Q: What does G0W0@r2SCAN (with r2SCAN's spin-orbit coupling added) give for CdZnTe2 (space group I-42d)?
A: The calculated direct bandgap Eg,dir (G0W0 with SOC) is 1.83 eV and the calculated minimum direct gap minus fundamental gap from G0W0 with spin-orbit coupling is 0.00 eV.

Task: estimate the G0W0@r2SCAN (with r2SCAN's spin-orbit coupling added) result for ScInTe3 (space group Cmc21).
Answer: calculated direct bandgap Eg,dir (G0W0 with SOC) 1.55 eV and calculated minimum direct gap minus fundamental gap from G0W0 with spin-orbit coupling 0.11 eV

Q: What does G0W0@r2SCAN (with r2SCAN's spin-orbit coupling added) give for In4AsP3 (space group Pmn21)?
A: The calculated direct bandgap Eg,dir (G0W0 with SOC) is 1.18 eV and the calculated minimum direct gap minus fundamental gap from G0W0 with spin-orbit coupling is 0.00 eV.

Q: What does G0W0@r2SCAN (with r2SCAN's spin-orbit coupling added) give for LiAlSe2 (space group I-42d)?
A: The calculated direct bandgap Eg,dir (G0W0 with SOC) is 4.78 eV and the calculated minimum direct gap minus fundamental gap from G0W0 with spin-orbit coupling is 0.00 eV.

Task: estimate the G0W0@r2SCAN (with r2SCAN's spin-orbit coupling added) result for AgAl3P2Te2 (space group P-4m2).
Answer: calculated direct bandgap Eg,dir (G0W0 with SOC) 1.72 eV and calculated minimum direct gap minus fundamental gap from G0W0 with spin-orbit coupling 0.12 eV

Task: estimate the G0W0@r2SCAN (with r2SCAN's spin-orbit coupling added) result for CsSnSeS2 (space group P-1).
Answer: calculated direct bandgap Eg,dir (G0W0 with SOC) 3.13 eV and calculated minimum direct gap minus fundamental gap from G0W0 with spin-orbit coupling 0.23 eV